{"formula": "Ba2CaPt", "sg": "Pnna, no. 52", "xc": "r²SCAN", "plasma frequency [eV]": 1.48, "rms Fermi velocity ⟨v_F²⟩^(1/2) [×10⁵ m/s]": 3.06, "bulk resistivity × electron mean free path [×10⁻¹⁶ Ω m²]": 73.7, "plasma frequency along the direction where it is lowest [eV]": 1.31, "ħω_p (max) [eV]": 1.75, "ρ_0λ along the best axis [×10⁻¹⁶ Ω m²]": 50.8}
{"formula": "BaAlF5", "sg": "P21/c, no. 14", "case": "Vac_F, 4e (0.43, 0.62, 0.45)", "xc": "r2SCAN with HSE06 band edges", "PL band width W(300 K) for hole capture by the 0 state [eV]": 0.95}
{"formula": "TlNdTe2", "sg": "R-3m", "xc": "r2SCAN+rVV10", "ratio of bulk to shear moduli (K/G)": 1.67, "longitudinal sound velocity [km s⁻¹]": 2.96, "S-wave velocity V_S [km s⁻¹]": 1.71, "average sound speed v_avg [km s⁻¹]": 1.90, "θ_D [K]": 172, "κ_ph,min [W/m-K]": 0.33}
{"formula": "Sc6PtAu5", "sg": "Immm, no. 71", "xc": "r²SCAN", "3d-projected electron count per Sc site in the occupied bands": 1.8, "occupied Sc 3d band centre relative to E_F [eV]": -2.56, "5d-projected electron count per Pt site in the occupied bands": 9.0, "occupied Pt 5d band centre relative to E_F [eV]": -3.67, "5d-projected electron count per Au site in the occupied bands": 9.6, "occupied Au 5d band centre relative to E_F [eV]": -5.24}